{"compound": "Ba2YAlSe5", "space_group": "P-1", "system": "Y vacancy", "method": "r²SCAN+rVV10 with HSE06 band edges", "N_unpaired (q = +1)": 0.00, "N_unpaired (q = -1)": 0.00, "N_unpaired (q = -2)": 1, "N_unpaired (q = -3)": 0.00}
{"compound": "CaInO2Cl", "space_group": "C2/m", "method": "DFT (PBEsol)", "calculated minimum vertical band gap [eV]": 3.050}
{"compound": "Sr3Ni3Ga4", "space_group": "R3m", "method": "DFT (r2SCAN)", "remark": "metallic, and in good metals electrons carry most of the heat", "Pugh's ratio B/G": 2.05, "v_l [km s⁻¹]": 4.39, "transverse sound velocity [km s⁻¹]": 2.38, "mean sound speed [km s⁻¹]": 2.66, "Debye temperature θ_D [K]": 286, "minimum lattice contribution to the thermal conductivity [W m-1 K-1]": 0.66}
{"compound": "HfPN3", "space_group": "C2/c", "system": "holes", "method": "r²SCAN with spin–orbit coupling", "peak τ-scaled power factor σS²/τ at 300 K [×10¹⁰ W/(m K² s)]": 6.5, "peak τ-scaled power factor σS²/τ at 600 K [×10¹⁰ W/(m K² s)]": 18, "peak τ-scaled power factor σS²/τ at 900 K [×10¹⁰ W/(m K² s)]": 28}
{"compound": "TiIrAuZn", "space_group": "P4mm", "method": "DFT (r2SCAN)", "stiffness coefficient c11 [GPa]": 268, "stiffness coefficient c12 [GPa]": 119, "stiffness coefficient c13 [GPa]": 139, "stiffness coefficient c33 [GPa]": 216, "stiffness coefficient c44 [GPa]": 78.5, "stiffness coefficient c66 [GPa]": 70.3}
{"compound": "Sr2RhGa", "space_group": "R3m", "method": "r²SCAN+rVV10", "real part of the dielectric constant at a wavelength of 633 nm": -3.6, "imaginary part of the dielectric function at 633 nm": 10}
{"compound": "BaSbSe2F", "space_group": "P-1", "method": "r²SCAN+rVV10", "stiffness coefficient c45 [GPa]": 1.2, "stiffness coefficient c46 [GPa]": 1.2, "stiffness coefficient c56 [GPa]": 0.1}
{"compound": "BaLu2Te4", "space_group": "Pnma", "method": "r²SCAN+rVV10", "calculated bandgap [eV]": 0.99}
{"compound": "SrCu4O8", "space_group": "P4/m", "system": "temperature: 300", "method": "Boltzmann equation in PET-MAD, on a structure that the potential relaxed and DFT didn't", "coherence fraction κ_C/κ_L at 300 K (MLIP, BTE) [%]": 6.90, "fraction of the scattering of heat-carrying phonons arising from four-phonon (4ph) processes at 300 K in a Boltzmann transport calculation with a machine learning interatomic potential (MLIP) [%]": 22.2, "Λ_50 at 300 K (phonon BTE, MLIP) [nm]": 5.8, "300 K lattice thermal conductivity (LTC) along a from the Peierls–Boltzmann equation using a machine-learned potential [W m-1 K-1]": 0.61, "b-axis lattice thermal conductivity at 300 K (machine-learned interatomic potential, phonon BTE) [W m-1 K-1]": 0.61, "κ_L along c at 300 K (MLIP-BTE) [W m-1 K-1]": 12.09}
{"compound": "wolframite-type InVO4", "space_group": "P2/c", "method": "hybrid DFT (HSE06)", "calculated E_g^dir [eV]": 3.05}
{"compound": "Hf4Ir3Au", "space_group": "Pm", "method": "HISS", "average DOS within approximately ±0.2 eV of the Fermi level [states/eV per atom]": 0.434}
{"compound": "amorphous Al0.57Si0.43O1.715", "method": "r²SCAN+rVV10", "remark": "a learned potential made the glass", "density [g/cm3]": 2.696, "modulus of elasticity [GPa]": 101.945, "mean number of nearest neighbours around a cation": 4.210, "bond length averaged over all bonds [Å]": 1.723, "formation energy [eV/atom]": -3.068}
{"compound": "Ba2Sr(BO3)2", "space_group": "R-3m", "method": "DFT (r2SCAN)", "formation enthalpy [eV/atom]": -3.04}
{"compound": "Br-sodalite Na4Al3Si3O12Br", "method": "DFT (r2SCAN)", "energy above the convex hull [meV/atom]": 0.0, "cohesive energy E_c [eV/atom]": 5.70, "density [g/cm3]": 2.47}
{"compound": "La3Sc2Se7", "space_group": "C2/m", "method": "r²SCAN+rVV10", "unscreened intraband plasma energy [eV]": 1.77, "minimum principal-axis bare plasma energy ħω_p,min [eV]": 0.67, "energy of the lowest plasmon mode [eV]": 16.02, "interband threshold energy E_ib [eV]": 0.69, "solar-weighted absorptance of an optically thick sample [%]": 75, "VLT (10 nm film) [%]": 77}
{"compound": "Rb2ZrSeS2", "space_group": "Cmcm", "method": "r²SCAN+rVV10", "electric field gradient V_zz at Rb [×10²¹ V/m²]": -3.20, "electric field gradient asymmetry η at the rubidium nucleus": 0.95, "magnitude of the Rb quadrupole coupling constant [MHz]": 10.3, "highest NQR transition frequency for Rb [MHz]": 5.88, "electric field gradient V_zz at Zr [×10²¹ V/m²]": 5.72, "electric field gradient asymmetry η at the zirconium nucleus": 0.43}